Compound	Symmetry	Functional	Total magnetic moment [μB per formula unit]
PtPS	Pbcn	HSE06+D3	0.00